Computed values

Compound  Symmetry  Theory  Result
Cu6Ge  R-3m, no. 166  GFN1-xTB (tight binding)  conventional cell volume (hexagonal axes, Z = 3) 305.9 Å³
Pt5Se4  P21/c  r2SCAN+D4  volume of the unit cell (Z = 2) 334.6 Å³
C14 Mg2Ca  -  rVV10  unit cell volume (Z = 4) 331.4 Å³
orthorhombic Sr2Si  Pnma, no. 62  DFT (r2SCAN)  volume of the unit cell 400.6 Å³; number of formula units Z 4